Compound	Space group	Method	Remark	Result
orthorhombic PbPt5CsTe2	Cmmm, no. 65	r2SCAN meta-GGA	with spin-orbit coupling	signed distance to the hull of all other phases (positive above) 84 meV per atom
Cs7AsTe2	P2/m	r2SCAN+rVV10	-	signed distance to the hull of all other phases (positive above) 22 meV per atom
tetragonal Ta4Ir4Sr4Ba3KO24	P-42m, no. 111	r2SCAN meta-GGA	-	signed distance to the hull of all other phases (positive above) 21 meV per atom; total DOS at the Fermi energy 0.34 per eV per atom